Computed values

SnAs2Se4 in R-3m, #166 by r2SCAN+rVV10 → elastic shear modulus 25.3 GPa, E 63.2 GPa, ν 0.25, ρ 5.79 g/cm^3, bulk modulus 38.4 GPa, universal elastic anisotropy (AU) 1.2
Mn2YC2 in I4/mmm, #139, ferromagnetic configuration by r²SCAN (remark: doubtful: it relaxed to a cell whose proportions differ from the given one's by over 8%) → magnetic moment per atom 0.6 μB/atom